| formula | symmetry | theory | result |
|---|---|---|---|
| BaMg2GaGe | I4mm | r²SCAN | energy above the ground-state hull 0.0 meV per atom; atomisation energy per atom 2.92 eV per atom; DOS(EF) 0.30 per eV per atom; γ_band 3.50 mJ/(mol K²); density 4.33 g/cc |
| Zr2TaS6 | C2/m | r2SCAN+rVV10 | energy above the ground-state hull 36 meV per atom; atomisation energy per atom 5.87 eV per atom; DOS(EF) 0.29 per eV per atom; γ_band 6.21 mJ/(mol K²); density 4.75 g/cc; E_form (SOC) -1.562 eV per atom |
| CaTaNb2O8 | #65 | r²SCAN | energy above the ground-state hull 83 meV per atom; atomisation energy per atom 6.82 eV per atom; DOS(EF) 0.03 per eV per atom; γ_band 0.8 mJ/(mol K²); density 5.97 g/cc; E_form (SOC) -3.021 eV per atom |
| Ti4Fe3Pd | #123 | r²SCAN | energy above the ground-state hull 27 meV per atom; atomisation energy per atom 4.89 eV per atom; DOS(EF) 0.65 per eV per atom; γ_band 12.24 mJ/(mol K²); density 6.87 g/cc |
| InH2 | #1 | r2SCAN+rVV10 | energy above the ground-state hull 75 meV per atom; atomisation energy per atom 2.37 eV per atom; DOS(EF) 0.17 per eV per atom; γ_band 1.23 mJ/(mol K²); density 3.65 g/cc |
| MnRh5Pt6 | #71 | r²SCAN | energy above the ground-state hull 37 meV per atom; atomisation energy per atom 5.53 eV per atom; DOS(EF) 1.17 per eV per atom; γ_band 33.2 mJ/(mol K²); density 16.56 g/cc; E_form (SOC) -0.155 eV per atom |
| CoCu3Be4 | P4/mmm | r²SCAN | energy above the ground-state hull 6 meV per atom; atomisation energy per atom 4.10 eV per atom; DOS(EF) 0.24 per eV per atom; γ_band 4.56 mJ/(mol K²); density 6.39 g/cc |
| La3FeBi | #194 | r2SCAN+rVV10 | energy above the ground-state hull 172 meV per atom; atomisation energy per atom 4.42 eV per atom; DOS(EF) 0.69 per eV per atom; γ_band 8.10 mJ/(mol K²); density 7.95 g/cc |
| Lu6Ni2Ga | #71 | r²SCAN | energy above the ground-state hull 0.0 meV per atom; atomisation energy per atom 4.63 eV per atom; DOS(EF) 0.70 per eV per atom; γ_band 14.76 mJ/(mol K²); density 10.2 g/cc |
| TaSe3 | #11 | r2SCAN+rVV10 | energy above the ground-state hull 11 meV per atom; atomisation energy per atom 4.86 eV per atom; DOS(EF) 0.15 per eV per atom; γ_band 1.44 mJ/(mol K²); density 8.00 g/cc; E_form (SOC) -0.746 eV per atom |
| Ag5MnCl12 | C2/m | r2SCAN+rVV10 | energy above the ground-state hull 40 meV per atom; atomisation energy per atom 2.69 eV per atom; DOS(EF) 0.19 per eV per atom; γ_band 7.9 mJ/(mol K²); density 4.07 g/cc |
| Mn4AuGeC2 | #187 | r²SCAN | energy above the ground-state hull 125 meV per atom; atomisation energy per atom 4.51 eV per atom; DOS(EF) 0.44 per eV per atom; γ_band 8.24 mJ/(mol K²); density 9.12 g/cc; E_form (SOC) -0.080 eV per atom |